Calculated properties

## TiFePtZn [F4̄3m, cubic]
r²SCAN results
sizes of spin moments (with spin-orbit coupling, Fe): 2.59 μB

## K₂GeTeO₆ [R3, rhombohedral]
r²SCAN results
energy above hull: 0.0 meV/atom
cohesive energy: 4.14 eV/atom
density: 4.36 g/cm³
formation energy with spin-orbit coupling: -1.646 eV/atom

## Ag2HgSiTe4 [I-42m], (001) surface
band alignment (HSE06, as a correction to r2SCAN+rVV10) results
remark: about 0.5 eV less on a face of like energy
margin for making hydrogen at pH 7 by HSE06: -0.08 eV

## Nb₂TiSiC₄ [P3m1, trigonal], +2.4% axial strain in the [112̄0] direction
PBEsol results
remark: without LO-TO splitting
highest zone-center phonon frequency: 699 cm-1

## rock salt CaSe [Fm3̄m, cubic]
r2SCAN+rVV10 and r2SCAN results
electron Frohlich coupling: 1.37
electron polaron binding: 47 meV
electron polaron mass: 0.52 m_e
hole Frohlich coupling: 1.60
hole polaron binding: 54 meV
hole polaron mass: 0.96 m_e

## BaAg₂GeSe₃S [Cm, monoclinic]
HSE06 results
calculated least direct gap: 1.49 eV
calculated band gap with spin-orbit coupling: 1.05 eV

## Hf(SeO₃)₂ [P2₁/c, monoclinic], holes
r2SCAN + spin-orbit coupling results
Seebeck coefficient at 900 K (doping 1e+18 per cm³): 841 μV/K
Seebeck coefficient at 900 K (doping 1e+19 per cm³): 643 μV/K
Seebeck coefficient at 900 K (doping 1e+20 per cm³): 445 μV/K
Seebeck coefficient at 900 K (doping 1e+21 per cm³): 248 μV/K

## KCo(HCO₂)₃ [C2/c, monoclinic]
r2SCAN+U results
mean spins with what they induce (Co): 3 μB

## MgBe₂Se₃ [Cc, monoclinic]
r²SCAN results
remark: without LO-TO splitting
highest zone-center phonon frequency: 507 cm-1

## Ga₂Te₂Se [Cc, monoclinic]
r2SCAN + spin-orbit coupling results
undoped Seebeck coefficient (600 K): -388 μV/K
undoped Seebeck coefficient (900 K): -277 μV/K

## RbNa₂SmI₆ [R3, rhombohedral]
r2SCAN+rVV10 results
remark: 4f levels left out
energy above hull: 45 meV/atom
density: 4.13 g/cm³
formation energy with spin-orbit coupling: -1.539 eV/atom

## ordered InP₀.₅Sb₀.₅(010) surface [Cm, monoclinic], 10.9 Å thick film
HSE06 results
calculated band gap: 1.39 eV

## Y₃SbS [Cmcm, orthorhombic]
r2SCAN+rVV10 results
electrons per atom (filled shells, Y 4d): 2.2
band centre from the Fermi level (filled shells, Y 4d): -2.30 eV
electrons per atom (filled shells, Sb 5s): 1.5
band centre from the Fermi level (filled shells, Sb 5s): -9.89 eV
electrons per atom (filled shells, Sb 5p): 3.8
band centre from the Fermi level (filled shells, Sb 5p): -3.09 eV

## Sm2Mo2O7 [I41/a]
HSE06 results
remark: 4f moments left out
sizes of the largest moments within atomic spheres (Mo): 1.14 μB

## Na₃Cr₃TaS₈ [C2/m, monoclinic]
r²SCAN results
states at Fermi level with spin-orbit coupling: 0.13 per eV per atom
cohesive energy with spin-orbit coupling: 4.20 eV/atom

## CoNi5Si3 [P21/m]
r²SCAN results
density: 7.61 g/cm³
energy above competing phases: -2 meV/atom
cohesive energy: 5.16 eV/atom
states at Fermi level: 0.31 per eV per atom

## CuAlGeSe₄(001) surface [I4̄, tetragonal], top layer half a layer of Al, then 2 Se, from the bulk band edges
HSE06 results
surface electron affinity: 4.14 eV

## C₁₀H₁₀AuClN₂S₂ [C2/c, monoclinic]
r2SCAN+rVV10 results
field gradient Vzz (N): 2.68 ×10²¹ V/m²
field gradient's asymmetry (N): 0.43
quadrupole coupling size (N): 1.32 MHz
highest NQR line (N): 1.14 MHz
field gradient Vzz (S): 17.0 ×10²¹ V/m²
field gradient's asymmetry (S): 0.28

## Ni₃Si/3C-SiC(100) Schottky contact
r²SCAN results
interface energy: 1.83 J/m²

## K₂Zn₃O₄ [C2/c, monoclinic], at 300 kelvin
r²SCAN results
median free path (heat carriers): 14 nm
median speed (heat carriers): 2.3 km/s
median lifetime (heat carriers): 6.1 ps

## Ca₂Pt₄Zn₃In [P4̄m2, tetragonal]
r²SCAN results
elastic constant (C11): 127 GPa
elastic constant (C12): 76.3 GPa
elastic constant (C13): 101 GPa
elastic constant (C33): 167 GPa
elastic constant (C44): 23.5 GPa
elastic constant (C66): 34.1 GPa

## Fr₂CoSiO₄ [Cmc2₁, orthorhombic]
r2SCAN+U results
distance to the next valence band of its spin: 0.02 eV

## SrNi₂O₆ [P3̄1m, trigonal]
PET-OMat-S (machine-learned potential) results
shear modulus (Hill average): 34.32 GPa
Young's modulus (Hill average): 91.60 GPa
elastic constant C11: 130.1 GPa
elastic constant C12: 77.82 GPa
elastic constant C13: 69.86 GPa
elastic constant C33: 134.7 GPa

## Fr₂Ga₃ [Fmmm, orthorhombic], Zn(Ga) defect (5-fold site), 1/18 substitution
HSE06 results
calculated gap between filled and empty levels: 0.000 eV

## GaAl₂P₃ [Imm2, orthorhombic]
r²SCAN results
volume: 20.5 Å³/atom

## Mg₂Ir₅SiB₂ [P4/mbm, tetragonal], Hᵢ defect
PBEsol results
binding energy of one added H atom: -0.57 eV
volume that one added H atom takes up: 2.9 Å³
change of the cell's net moment with one H atom added: 0.00 μB

## Ti₃MoC₄ [I4/mmm, tetragonal]
TASK results
density of states within about 0.2 eV of the Fermi level: 0.276 states/eV per atom

## Sr2TeSe [R-3m]
r2SCAN+rVV10 results
elastic constant (C11): 74.2 GPa
elastic constant (C12): 20.7 GPa
elastic constant (C13): 28.4 GPa
elastic constant (C33): 66.9 GPa
elastic constant (C44): 35.2 GPa
elastic constant (C14): 10.7 GPa

## C₁₄H₁₄ClN [P1̄, triclinic]
r2SCAN+rVV10 results
quadrupole coupling size (Cl): 68.2 MHz
highest NQR line (Cl): 34.3 MHz

## LaPd₂Si₂ [I4/mmm, tetragonal], inner-shell 3d5/2 electrons of La atoms
HSE06 results
binding energy from the Fermi level: 827.46 eV

## HfNi₂Si₂ [I4/mmm, tetragonal], at a pressure of 10 GPa
r²SCAN results
density of states within about 0.2 eV of the Fermi level: 0.492 states/eV per atom

## BaGe2 [P-3m1]
r²SCAN results
shear modulus: 31 GPa
Young's modulus: 77 GPa